Calculated properties

crystal; space group; system; lab value; functional; remark; result
Sc₆ZrIn₅; Immm; -; -; DFT-r2SCAN; -; density 5.71 g/cm^3
La₆Ni₃Pd₃P₁₆S; P4̄3n; -; -; DFT-r2SCAN; -; total magnetic moment per atom 0.00 Bohr magnetons per atom
Y₂MnSnO₆; R3; -; -; r²SCAN+U; -; "11 component of the elastic stiffness tensor in Voigt notation 260 GPa; 12 component of the elastic stiffness tensor in Voigt notation 139 GPa; 13 component of the elastic stiffness tensor in Voigt notation 86.9 GPa; 33 component of the elastic stiffness tensor in Voigt notation 160 GPa; 44 component of the elastic stiffness tensor in Voigt notation 57.3 GPa; 14 component of the elastic stiffness tensor in Voigt notation 7.3 GPa"
Mg₂PdZnGa; P2₁/m; -; -; DFT-r2SCAN; -; "magnitude of the Zn quadrupole coupling constant 12.4 MHz; position of the highest-frequency peak in the zinc NQR spectrum 3.68 MHz; electric field gradient (EFG) Vzz at gallium nuclei 6.86 ×10²¹ V/m²; quadrupole asymmetry parameter for gallium 0.29; magnitude of the Ga quadrupole coupling constant 28.4 MHz; position of the highest-frequency peak in the gallium NQR spectrum 14.4 MHz"
YNbO₄; C2/m; -; YNbO4 (M fergusonite (monoclinic), C2/c): highest zone-centre phonon = 815 cm⁻¹ (powder, Raman-active modes only, Raman spectroscopy); DFT-r2SCAN; "has imaginary modes; without LO-TO splitting"; highest Γ-point phonon frequency 847 cm⁻¹
TaNbNi; Ima2; -; -; DFT-PBEsol; -; bulk modulus B0 221 GPa
Co5Ni4Ir; P1; -; -; DFT-r2SCAN; -; "G 93.0 GPa; E 246 GPa; Poisson's ratio σ 0.32; density 10.8 g/cm^3; bulk modulus −V(∂P/∂V) 230 GPa; universal anisotropy 0.38"
R-3m Bi(01-12) on Fm-3m TiN(100); -; -; -; r²SCAN+rVV10; -; "work of interfacial separation 0.806 J/m2; d_min (film–substrate) 3.22 Å; work function of the film minus that of the substrate 1.29 eV"
ZrGe₂O₆; C2/c; missing O atom, site (0.13, 0.49, 0.95), multiplicity 8, Wyckoff letter f; -; DFT-HSE06; further charges may be stable; "(2+/0) level relative to the valence band maximum 3.10 eV; (2+/0) level's depth below the conduction band minimum 2.96 eV; (0/2-) level relative to the valence band maximum 5.06 eV; (0/2-) level's depth below the conduction band minimum 0.99 eV"
BN(100) (F4̄3m) covered by VN(100) (Fm3̄m); -; -; -; r²SCAN+rVV10; -; "d_min (film–substrate) 1.51 Å; interface dipole potential step ΔV -0.943 eV"
C₁₃H₁₁BrF₃NO₄; P1̄; -; -; r²SCAN+rVV10; -; computed E_gap 3.56 eV
MoO₃; Pc; temperature: 300; -; Boltzmann equation in r²SCAN; -; "average lattice thermal conductivity at room temperature from the Boltzmann transport equation with r2SCAN 4.47 W/m-K; lattice thermal conductivity along the least conductive direction at room temperature (BTE, r2SCAN) 3.50 W/m-K; κph anisotropy ratio (max/min, 300 K, r2SCAN-BTE) 1.44; average phonon broadening relative to mode frequency at room temperature from the BTE with the r2SCAN functional 2.06 %; wave-like tunneling fraction of the lattice thermal conductivity at room temperature from the Boltzmann transport equation with r2SCAN 10.52 %"
LuHAt₂; P6₃/mmc; at 1 GPa; -; r²SCAN+D3(BJ); -; minimum optical phonon frequency ω_min at the Γ point (imaginary modes negative) 13.79 cm⁻¹
BaFe₂Se₄; I4/m; -; -; DFT-r2SCAN; -; "bulk/shear modulus ratio 2.03; longitudinal elastic wave velocity (vl) 2.96 km s⁻¹; transverse wave speed cT 1.62 km s⁻¹; Debye velocity 1.80 km s⁻¹; θD 181 K; minimum lattice thermal conductivity κ_min 0.39 W/m-K"
Sr3Ga3Ge2NbO14; P321; electrons; -; r²SCAN + spin-orbit coupling; -; "thermopower at 600 K for a doping level of 1e+18 cm⁻³ -629 μV K⁻¹; thermopower at 600 K for a doping level of 1e+19 cm⁻³ -432 μV K⁻¹; thermopower at 600 K for a doping level of 1e+20 cm⁻³ -245 μV K⁻¹; thermopower at 600 K for a doping level of 1e+21 cm⁻³ -93 μV K⁻¹"
Li₈LuO₆; R3̄; -; -; DFT-r2SCAN; -; "lutetium 5d density of states at the Fermi energy per eV per lutetium atom 0.016; lutetium 4f density of states at the Fermi energy per eV per lutetium atom 0.79; oxygen 2p density of states at the Fermi energy per eV per oxygen atom 0.95"
Ti₃Nb₂Al₂C₃; R3̄m; neutral N in an interstitial position, 40-atom cell, μi = μi(pure element); -; DFT-PBEsol; -; defect formation energy -0.56 eV
MnHfF₆; R3̄; at the lattice parameters of MnTiF₆; -; DFT-PBEsol; -; minimum optical phonon frequency ω_min at the Γ point (imaginary modes negative) 95.44 cm⁻¹
PrMg2; Fd-3m; -; -; DFT-r2SCAN; -; bulk modulus B0 40 GPa
K₂CoSi₄O₁₀; P1̄; -; -; r²SCAN+U; -; magnetization 0.14 T
SrPd; Pm3̄m; -; -; r²SCAN+rVV10; -; total magnetic moment per atom 0.00 Bohr magnetons per atom
KLiMgBr₄; P2₁/m; -; -; r²SCAN+rVV10 shifted to the HSE06 gap; -; "refractive index at 589 nm for light polarized along b 1.72; refractive index at 589 nm at 16° to the c axis 1.73; index of refraction at 28° to the a-axis for a wavelength of 589 nm 1.74"
HfS₂; Fd3̄m; S interstitial, optimal growth conditions for forming the defect; -; r²SCAN with HSE06 band edges; further charges may be stable; defect formation energy at the valence band maximum (q = 0) 1.11 eV
ZnTe(100) (F4̄3m) on a Cu₂ZnSiTe₄(001) (I4̄2m) substrate; -; -; -; r²SCAN+rVV10 with HSE06 band edges; -; "ΔEv (film relative to the substrate) 0.244 eV; ΔEc (film relative to the substrate) 1.40 eV"
InₓGa₁₋ₓP (x = 0.875)/InP heterostructure grown on In₀.₉₃₇₅Ga₀.₀₆₂₅P(001); -; -; -; HSE06 + spin-orbit coupling; -; "ΔEc (second layer relative to the first layer) -0.010 eV; ΔEv (first layer relative to the second layer) 0.004 eV; computed energy gap of the first layer 1.399 eV; computed energy gap of the second layer 1.392 eV"
Ca₂TiO₄; Fddd; -; -; DFT-r2SCAN; -; "Ti 3d orbital occupancy per atom 2.1; titanium 3d band centre (filled states only, valence band top at zero) -2.05 eV; O 2p orbital occupancy per atom 5.1; oxygen 2p band centre (filled states only, valence band top at zero) -1.38 eV"
o-HfO₂; Pca2₁; defect pair of a substitutional Ti impurity at the Hf site and a missing Hf atom; -; PBE0; "Ti_Hf–v_Hf(-5) may not be converged; Ti_Hf–v_Hf(-6) may not be converged; Ti_Hf–v_Hf can rearrange into a lower defect"; (5-/6-) level relative to the valence band maximum 6.17 eV
SnBiAs₂; R3m; -; -; r²SCAN+rVV10; -; "plasma energy ħω_p 4.86 eV; root-mean-square Fermi velocity 6.97 ×10⁵ m/s; ρ0 × λ 15.3 ×10⁻¹⁶ Ω m²; ħω_p,min 4.28 eV; ωp,max 5.86 eV; product of resistivity and electron mean free path along the most favourable axis 10.5 ×10⁻¹⁶ Ω m²"
Fr₂AsBr₅; I4mm; -; -; r²SCAN+rVV10; -; effective mass of holes in the a–b plane 1.5 mₑ
Mg₃La₃Ir₂Au; P6̄2m; -; -; PET-OMAD-S (machine-learned potential); -; bulk modulus B0 74 GPa
AlₓGa₁₋ₓAs (x = 0.75)/InₓGa₁₋ₓAs (x = 0.0625) heterostructure grown on GaAs(110); -; -; -; HSE06 + spin-orbit coupling; -; "ΔEc (second layer relative to the first layer) -0.284 eV; ΔEv (first layer relative to the second layer) -0.467 eV; computed energy gap of the first layer 1.954 eV; computed energy gap of the second layer 1.203 eV"
VOI₂Br; C2/m; -; -; r²SCAN+rVV10; -; "magnitude of the V spin magnetic moment with spin-orbit coupling 0.56 μB; net spin moment with SOC 0.33 μB per formula unit"